Simulation summary

Within the study of doping limits (r2SCAN+rVV10, against HSE06's band edges), LuTeBr (space group Pmmn) is found to have a p-type doping limit above the valence-band top of -0.13 eV and a n-type doping limit below the conduction-band bottom of -0.76 eV.
NaCl-type barium selenide was studied in the study of doping limits (r2SCAN, against HSE06's band edges), where its p-type doping limit above the valence-band top equals -0.38 eV and its n-type doping limit below the conduction-band bottom equals -1.57 eV.
h-boron nitride was studied in the study of doping limits (r2SCAN+rVV10, against HSE06's band edges), where its p-type doping limit above the valence-band top equals -0.79 eV and its n-type doping limit below the conduction-band bottom equals -1.22 eV.